First-principles data

Q: What does DFT-r2SCAN give for Sr5Ga6O14 (P21/c)?
A: The rms displacement along one axis at 298 K (Sr) is 0.098 Å, the rms displacement along one axis at 298 K (Ga) is 0.076 Å and the rms displacement along one axis at 298 K (O) is 0.097 Å.

Q: What does DFT-r2SCAN give for MgTi2O5 (Cmc21)?
A: The rms displacement along one axis at 298 K (Mg) is 0.073 Å, the rms displacement along one axis at 298 K (Ti) is 0.066 Å and the rms displacement along one axis at 298 K (O) is 0.081 Å.

Q: What does DFT-r2SCAN give for AsCoV (Pnma)?
A: The rms displacement along one axis at 298 K (V) is 0.066 Å, the rms displacement along one axis at 298 K (Co) is 0.061 Å and the rms displacement along one axis at 298 K (As) is 0.058 Å.

Task: estimate the r2SCAN+rVV10 result for GeO4Pt (C2/m).
Answer: rms displacement along one axis at 298 K (Pt) 0.066 Å, rms displacement along one axis at 298 K (Ge) 0.073 Å and rms displacement along one axis at 298 K (O) 0.078 Å

Task: estimate the r2SCAN+U result for Cr2(SO4)3 (R-3).
Answer: rms displacement along one axis at 298 K (Cr) 0.067 Å, rms displacement along one axis at 298 K (S) 0.069 Å and rms displacement along one axis at 298 K (O) 0.102 Å

Q: What does DFT-r2SCAN give for LiN3Si2 (Cmc2_1)?
A: The rms displacement along one axis at 298 K (Li) is 0.101 Å, the rms displacement along one axis at 298 K (Si) is 0.051 Å and the rms displacement along one axis at 298 K (N) is 0.062 Å.